Computed values

Crystal; Symmetry; Case; Functional; Result
rhombohedral YOF; R-3m; -; r2SCAN meta-GGA; "Fröhlich coupling constant α for electrons 4.60; stabilisation energy of the electron polaron 320 meV; Fröhlich polaron coupling constant for holes 6.70; effective longitudinal optical phonon frequency 65 meV"
Zn7SrO8; P3m1, No. 156; keeping the CaZn7O8 lattice; MS0; theoretical Eg^dir 1.307 eV
IrAsS; Pca21, No. 29; electrons in the conduction band; HSE06 + SOC; "maximum power factor per unit relaxation time (PF/τ) at 300 K 3.1 ×10¹⁰ W/(m K² s); maximum power factor per unit relaxation time (PF/τ) at 600 K 7.9 ×10¹⁰ W/(m K² s); maximum power factor per unit relaxation time (PF/τ) at 900 K 20 ×10¹⁰ W/(m K² s)"
Sb2TeS2; R3m, No. 160; -; GW (G₀W₀@r²SCAN); theoretical band gap 0.99 eV